{"formula": "MgPtCuIn", "sg": "F-43m", "xc": "HSE06", "remark": "without LO-TO splitting", "highest phonon wavenumber at q = 0 (without LO–TO splitting) [cm⁻¹]": 252}
{"formula": "TaNi₂In", "sg": "Fm-3m", "xc": "HSE12s", "lowest optical phonon frequency at Γ (imaginary shown as negative) [cm⁻¹]": 154.7}